Computed values

Q: What does r2SCAN give for zinc silicon phosphide (ZnSiP2) [P-4m2]?
A: The cell volume is 75.46 Å³ and the number of atoms in the cell is 4.

Task: estimate the r2SCAN result for InCu7O4 [C2/m].
Answer: unit cell volume 339.3 Å³ and number of formula units Z 2

Task: estimate the r2SCAN result for demicheleite-(Cl) (bismuth sulfochloride) [Pnma].
Answer: cell volume V 327.0 Å³ and number of atoms in the cell 12

Q: What does PET-OMat-S (machine-learned potential) give for SnMgSSe [Pmm2]?
A: The unit-cell volume is 98.45 Å³ and the number of atoms in the cell is 4.

Q: What does rVV10 give for Hg2SiGeTe2 [Pm]?
A: The cell volume is 175.2 Å³, the number of formula units Z is 1 and the volume per atom is 29.19 Å³.

Task: estimate the r²SCAN+rVV10 result for PbAc2Br2 [R-3m].
Answer: unit cell volume (hexagonal axes) 587.6 Å³ and number of atoms in the cell 15

Q: What does r2SCAN give for La3RhZn [Fmmm]?
A: The volume of the conventional unit cell is 1066 Å³, the number of formula units Z is 8 and the volume per atom is 26.64 Å³.

Q: What does r²SCAN+rVV10 give for InSbS [C2/m]?
A: The unit cell volume is 353.6 Å³ and the number of formula units Z is 4.

Q: What does SevenNet-l3i5 (machine-learned potential) give for Sc3GaN4 [P4/mmm]?
A: The unit cell volume is 89.57 Å³, the number of formula units Z is 1 and the volume per atom is 11.20 Å³.

Q: What does r2SCAN give for Ta4AlSi [I422]?
A: The unit cell volume (Z = 2) is 198.1 Å³ and the volume per atom is 16.51 Å³.

Q: What does r2SCAN give for CoIr2Si4 [C2/m]?
A: The unit cell volume is 192.3 Å³ and the number of formula units Z is 2.

Task: estimate the PBEsol result for HfZr2Hg3 [I4/mmm].
Answer: volume of the conventional unit cell 497.4 Å³ and number of atoms in the cell 24